Computed values

Within r2SCAN+U, NiPtF6 (P-31c) (300 K) is found to have a lattice thermal conductivity κL in the a direction of 7.4 W/m·K, a lattice thermal conductivity along the b axis of 7.4 W/m·K and a κL,c of 9.8 W/m·K.

Within DFT-r2SCAN, CoU2S5 (C2/c) (300 K) is found to have a lattice thermal conductivity κL in the a direction of 1.1 W/m·K, a lattice thermal conductivity along the b axis of 0.93 W/m·K and a κL,c of 1.1 W/m·K.

Within r2SCAN+rVV10, RbFeS2 (C2/c) (at 300 K) is found to have a κL of 2.0 W/m·K, a phonon thermal conductivity of the isotopically pure crystal of 2.1 W/m·K, a lattice thermal conductivity at a crystallite size of 100 nm of 1.8 W/m·K, a lattice thermal diffusivity (D_lat) of 1.4 mm²/s, a ρc_v of 1.46 MJ/(m³ K) and a heat-capacity-weighted anharmonic linewidth-to-frequency ratio in percent of 2.7.

calcium orthostannate (Ca2SnO4) (Pbam) (600 K) was studied in DFT-r2SCAN, where its κL equals 5.5 W/m·K, its phonon thermal conductivity of the isotopically pure crystal equals 5.5 W/m·K, its lattice thermal conductivity at a crystallite size of 100 nm equals 4.2 W/m·K, its lattice thermal diffusivity (D_lat) equals 1.8 mm²/s, its ρc_v equals 2.99 MJ/(m³ K) and its heat-capacity-weighted anharmonic linewidth-to-frequency ratio in percent equals 3.2.

Within r2SCAN+rVV10, RbCuThS3 (Cmcm) (300 K) is found to have a κL of 1.8 W/m·K, a phonon thermal conductivity of the isotopically pure crystal of 1.9 W/m·K, a lattice thermal conductivity at a crystallite size of 100 nm of 1.4 W/m·K, a lattice thermal diffusivity (D_lat) of 1.2 mm²/s, a ρc_v of 1.51 MJ/(m³ K) and a heat-capacity-weighted anharmonic linewidth-to-frequency ratio in percent of 2.9.

TlAgZnF6 (P-31c) (at 300 K) was studied in DFT-r2SCAN, where its lattice thermal conductivity κL in the a direction equals 1.0 W/m·K, its lattice thermal conductivity along the b axis equals 1.0 W/m·K and its κL,c equals 0.73 W/m·K.

BiAlTeO6 (P-31c) (300 K) was studied in DFT-r2SCAN, where its lattice thermal conductivity κL in the a direction equals 7.2 W/m·K, its lattice thermal conductivity along the b axis equals 7.2 W/m·K and its κL,c equals 5.0 W/m·K.

Within r2SCAN+rVV10, CdI2-type hafnium disulfide (300 K) is found to have a lattice thermal conductivity κL in the a direction of 19 W/m·K, a lattice thermal conductivity along the b axis of 19 W/m·K and a κL,c of 3.0 W/m·K.

Within r2SCAN+U, CoAl4B2O10 (P21/c) (300 K) is found to have a lattice thermal conductivity κL in the a direction of 11 W/m·K, a lattice thermal conductivity along the b axis of 14 W/m·K and a κL,c of 10 W/m·K.

LiCaAs (Pnma) (300 K) was studied in DFT-r2SCAN, where its lattice thermal conductivity κL in the a direction equals 5.7 W/m·K, its lattice thermal conductivity along the b axis equals 6.3 W/m·K and its κL,c equals 4.1 W/m·K.

In4GeS4 (Pa-3) (300 K) was studied in DFT-r2SCAN, where its κL equals 4.2 W/m·K, its phonon thermal conductivity of the isotopically pure crystal equals 4.2 W/m·K, its lattice thermal conductivity at a crystallite size of 100 nm equals 1.5 W/m·K, its lattice thermal diffusivity (D_lat) equals 2.8 mm²/s, its ρc_v equals 1.48 MJ/(m³ K) and its heat-capacity-weighted anharmonic linewidth-to-frequency ratio in percent equals 1.1.

Within r2SCAN+rVV10, Mg2Ga2Se5 (P-3m1) (600 K) is found to have a κL of 2.5 W/m·K, a phonon thermal conductivity of the isotopically pure crystal of 2.6 W/m·K, a lattice thermal conductivity at a crystallite size of 100 nm of 2.0 W/m·K, a lattice thermal diffusivity (D_lat) of 1.4 mm²/s, a ρc_v of 1.76 MJ/(m³ K) and a heat-capacity-weighted anharmonic linewidth-to-frequency ratio in percent of 4.9.